Computed values

Formula	Space group	Theory	Result
theta-Ga₂Cu	-	PBEsol	cell volume V 48.27 Å³; number of formula units Z 1; volume per atom 16.09 Å³
Ba2LaVO6	Cmc21	PBEsol	cell volume V (Z = 4) 716.0 Å³; volume per atom 17.90 Å³
ZrTiSiGe	Pmmm	PET-MAD-S 1.6 (machine-learned potential)	cell volume V 68.03 Å³; number of formula units Z 1
MgZn8As2Se4S2	Imm2	r²SCAN+rVV10	cell volume V (34 atoms) 726.6 Å³; volume per atom 21.37 Å³
TbCoC2	Amm2	r²SCAN	cell volume V (8 atoms) 96.00 Å³
Sr4SbBiO	I4mm	SevenNet-0 (machine-learned potential)	cell volume V 448.5 Å³; number of atoms in the cell 14
Ga₂BP₂As	I4̄m2	WC	cell volume V 216.1 Å³; number of formula units Z 2
RbCuC₂	P4₂/mmc	LDA	cell volume V 183.1 Å³; number of atoms in the cell 8
Rb₂Mn₃Te₄	Ccce	r²SCAN+rVV10	cell volume V 1181 Å³; number of atoms in the cell 36
CaNi₂Si₂	I4/mmm	PBE	cell volume V 154.5 Å³; number of formula units Z 2
K₂OsO₂Cl₄	I4/mmm	SevenNet-l3i5 (machine-learned potential)	cell volume V 456.6 Å³; number of atoms in the cell 18; volume per atom 25.36 Å³
WRu₅N₃	P3m1	PBEsol	cell volume V 99.30 Å³; number of formula units Z 1
ferroselite (FeSe₂)	-	r²SCAN	cell volume V 98.68 Å³; number of formula units Z 2; volume per atom 16.45 Å³
RuZn₆	Fm3̄m	r²SCAN	cell volume V (28 atoms) 417.5 Å³
Sn4Bi2P	R-3m	MACE-MPA-0 (machine-learned potential)	cell volume V (hexagonal axes, 21 atoms) 616.0 Å³; volume per atom 29.33 Å³
SrInCrO₄	Pnma	r²SCAN	cell volume V (28 atoms) 339.6 Å³
Li₃Al₅	P2/m	r²SCAN	cell volume V 128.0 Å³; number of formula units Z 1; volume per atom 16.00 Å³
HgS	P4₂/mnm	PET-OMAD-S (machine-learned potential)	cell volume V (8 atoms) 212.8 Å³
NaInSnTe₄	I4̄	HSE06	cell volume V (14 atoms) 548.8 Å³; volume per atom 39.20 Å³
C₁₀H₄Br₂N₄S₄	P2₁/c	r²SCAN+D3(BJ)	cell volume V 711.3 Å³; number of formula units Z 2
Co₄Ni₃	P6₃/m	MEAM (force field)	cell volume V (14 atoms) 154.1 Å³
Ca₄La₂Bi₃O₂	I4/mmm	r²SCAN+rVV10	cell volume V 587.6 Å³; number of atoms in the cell 22
Sc₃RhGaAl₂Ge₂	Amm2	PBEsol	cell volume V (18 atoms) 305.4 Å³
LuPd2Sn	Fm-3m	r²SCAN+SOC	cell volume V 295.6 Å³; number of formula units Z 4